First-principles data

compound & space group & method & result \\
\hline
Zn3CoFe8O16 & R3m & r2SCAN+U & unit-cell volume (hexagonal axes) 901.3 Å³; number of atoms in the cell 84; volume per atom 10.73 Å³ \\
Kr & Fm-3m & r2SCAN+D3(BJ) & volume of the conventional unit cell (4 atoms) 185.3 Å³ \\
Zr3Co2Zn9 & Immm & r²SCAN & unit cell volume (28 atoms) 428.1 Å³ \\
CoRh3O8 & R-3m & r2SCAN+rVV10 & unit-cell volume (hexagonal axes, 36 atoms) 392.9 Å³; volume per atom 10.91 Å³ \\
Mg2HgCdS4 & Pc & r2SCAN+rVV10 & conventional cell volume 381.4 Å³; number of atoms in the cell 16 \\
CoNi3Si8 & Pm-3m & GGA-PBEsol & unit cell volume 153.6 Å³; number of formula units Z 1; volume per atom 12.80 Å³ \\
monoclinic Cu2SnS3 & - & GGA-PBEsol & unit cell volume (Z = 4) 469.2 Å³ \\
CsCr2F6 & Imma & r2SCAN+rVV10 & cell volume (Z = 4) 564.5 Å³; volume per atom 15.68 Å³ \\
PbGe2Te3 & Cm & rev-vdW-DF2 & unit cell volume 382.6 Å³; number of atoms in the cell 12; volume per atom 31.89 Å³ \\
Ra2ZnF6 & P-3m1 & mBEEF & unit cell volume 143.6 Å³; number of atoms in the cell 9 \\
HfZrS3Se & Pm & PET-OMat-S+D3(BJ) (machine-learned potential) & cell volume V 134.7 Å³; number of atoms in the cell 6 \\
AgInHfS3 & Cmcm & r²SCAN & cell volume (24 atoms) 556.4 Å³ \\
TiV2NbO8 & C2/m & GGA-PBE & volume of the unit cell (Z = 2) 258.3 Å³ \\
BaMg2Ga6 & Immm & PET-OMat-S (machine-learned potential) & unit cell volume 409.9 Å³; number of formula units Z 2 \\
Sc2InN3 & C2/m & GGA-PBEsol & cell volume V (Z = 4) 280.1 Å³ \\
Lu4Ti3O12 & R-3 & r2SCAN+D3(BJ) & unit cell volume (hexagonal axes) 623.8 Å³; number of atoms in the cell 57 \\
FeSb2F12 & P-1 & r2SCAN+U+rVV10 & cell volume V 195.3 Å³; number of formula units Z 1 \\
In2Ga3N5 & R3m & PET-MAD-S 1.6 (machine-learned potential) & conventional cell volume (hexagonal axes) 390.7 Å³; number of formula units Z 3 \\
Li3TlSe3 & Pm-3m & PET-MAD-S 1.6 (machine-learned potential) & volume of the unit cell (7 atoms) 171.5 Å³; volume per atom 24.50 Å³ \\
HfZrAu2 & P4mm & WC & unit cell volume 77.05 Å³; number of formula units Z 1 \\
3R-AgAlO2 & - & HSE06 & unit cell volume (hexagonal axes) 132.4 Å³; number of atoms in the cell 12; volume per atom 11.03 Å³ \\
Ta5Ru & Cmmm & HISS & unit cell volume 205.1 Å³; number of atoms in the cell 12 \\
Ga2AlP2As & I-4m2 & r²SCAN & unit cell volume 253.4 Å³; number of atoms in the cell 12; volume per atom 21.12 Å³ \\
Cr2AlB2 MAB phase & - & GGA-PBEsol & unit cell volume (Z = 2) 92.42 Å³; volume per atom 9.242 Å³ \\
Ga3AsTeSe2 & Cm & r2SCAN+rVV10 & unit cell volume (Z = 2) 356.3 Å³ \\
Na3VS2Se2 & Fmm2 & OFR2 & unit cell volume 715.7 Å³; number of formula units Z 4 \\
Ga3P3Te4Se2 & P-1 & PET-OMAD-S (machine-learned potential) & cell volume 267.2 Å³; number of formula units Z 1 \\
Nb2AsP & Imm2 & r²SCAN & unit cell volume 134.2 Å³; number of atoms in the cell 8 \\
BaPdO3 & P6322 & SCAN+rVV10 & volume of the unit cell (10 atoms) 168.5 Å³ \\
Zr2MoGe6 & C222 & BLYP & volume of the unit cell (18 atoms) 334.8 Å³; volume per atom 18.60 Å³ \\
HfTiZr2Ni2Si6 & Cm & GGA-PBEsol & unit-cell volume 366.8 Å³; number of formula units Z 2 \\
Ba2MgV2O8 & R-3m & r²SCAN & unit cell volume (hexagonal axes, Z = 3) 568.9 Å³ \\